formula, symmetry, theory, result
ZrGeSiO6, P2, DFT-PBE, unit cell volume (Z = 1) 167.4 Å³; volume per atom 18.60 Å³
SrSi2, P-3m1, DFT (LDA), unit cell volume 66.76 Å³; number of formula units Z 1